Computed values

CrIr3 (Pm-3m), (110) surface, ending in CrIr over 2 Ir and, on the other side, ending in 2 Ir over CrIr by r2SCAN meta-GGA → mean specific surface energy 3.06 J/m2, average isotropic surface stress (positive = tensile) 2.1 N/m
cubic La4Bi3 (110) (I-43d), terminated by Bi over La and, on the other side, terminated by La over Bi by r2SCAN+rVV10 → mean specific surface energy 0.95 J/m2, average isotropic surface stress (positive = tensile) 0.4 N/m
Y3Ag2Al7 (R-3m), (10-11) surface, ending in Y over Al and, on the other side, ending in Ag over 2 Al by r2SCAN meta-GGA → mean specific surface energy 1.34 J/m2, average isotropic surface stress (positive = tensile) 1.3 N/m
rhombohedral Mg2Ni3Ga (01-12) (R-3m), terminated by NiGa over Mg and, on the other side, terminated by Mg over 2 Ni by r2SCAN meta-GGA → mean specific surface energy 1.72 J/m2, average isotropic surface stress (positive = tensile) 1.5 N/m
CdPd3O4 (Pm-3n), (111) surface, ending in Pd3O4 over Cd and, on the other side, ending in Cd over Pd3O4 by r2SCAN meta-GGA → mean specific surface energy 1.43 J/m2, average isotropic surface stress (positive = tensile) 1.1 N/m
Cu2CdSiTe2S2 (C2), (110) surface, ending in half a plane of Te over Cu and, on the other side, ending in half a plane of Te over Cd by r2SCAN meta-GGA → mean specific surface energy 0.50 J/m2, average isotropic surface stress (positive = tensile) 0.2 N/m
cubic perovskite SrFeO3 (Pm-3m), (100) surface, ending in SrO over FeO2 and, on the other side, ending in FeO2 over SrO by r2SCAN meta-GGA → mean specific surface energy 1.19 J/m2, average isotropic surface stress (positive = tensile) 2.4 N/m
cubic LaPd3S4 (110) (Pm-3n), terminated by a half layer of Pd over LaS2 and, on the other side, terminated by a half layer of Pd over PdS2 by r2SCAN meta-GGA → mean specific surface energy 0.90 J/m2, average isotropic surface stress (positive = tensile) 0.6 N/m
tetragonal Rh4Zn2AlSn (101) (P4/mmm), terminated by a half layer of Rh over AlSn, 2 Rh and 2 Zn and, on the other side, terminated by a half layer of Rh over 2 Zn, 2 Rh and AlSn by r2SCAN meta-GGA → mean specific surface energy 2.13 J/m2, average isotropic surface stress (positive = tensile) 2.0 N/m
hexagonal PrPdSn (11-21) (P-62m), terminated by PdSn over Pr and, on the other side, terminated by 2 Pd over 2 Pr by r2SCAN meta-GGA → mean specific surface energy 1.02 J/m2, average isotropic surface stress (positive = tensile) 1.4 N/m
tetragonal MnSn2 (100) (I4/mcm), terminated by 0.25 Sn (out of Sn) over Mn, Sn, Sn, Mn, Sn and Sn and, on the other side, terminated by 0.75 Sn (out of Sn) over Sn by r2SCAN meta-GGA → mean specific surface energy 0.91 J/m2, average isotropic surface stress (positive = tensile) 0.0 N/m
tetragonal LaMnCuGe2 (103) (I-4m2), terminated by Mn over Ge and, on the other side, terminated by Cu over Ge by r2SCAN meta-GGA → mean specific surface energy 0.96 J/m2, average isotropic surface stress (positive = tensile) 0.8 N/m